DFT results

crystal  space group  system  functional  remark  theoretical band gap Eg [eV]
monoclinic Cs6Cu12ScTi2Mo2ReTe8Se12S4  C2  -  DFT-r2SCAN  -  0.31
hexagonal Ho3Er3MnBi2  P-62m  -  DFT-r2SCAN  4f levels left out  0.00
monoclinic Pb10O4(BO3)3I3  Cc  -  DFT-r2SCAN  -  2.76
monoclinic BeNiO2  P2/m  -  DFT-HSE06  -  3.69
orthorhombic PdCm2O4  Cmce  -  DFT-HSE06  -  1.26
hexagonal Mg3La3Pt2Pd  P-62m  (10-10) face, 19.8 Å thick film  r²SCAN+SOC  -  0.00
orthorhombic CuUSn2S5  Cmc21  -  DFT-HSE06  -  0.69
dimorphite (tetraarsenic trisulfide)  Pnma  +1% (001) biaxial strain  HSE06+D3  -  3.00
ZrRu4Ga3  P4/mmm  -  DFT-PBEsol  -  0.00
orthorhombic Ba3CaSn3  Cmcm  -  DFT-HSE06  -  0.00
CrP2  Cmc21  -  DFT-HSE06  -  0.25
CoMnSe4  P2/m  -  r²SCAN+rVV10  -  0.00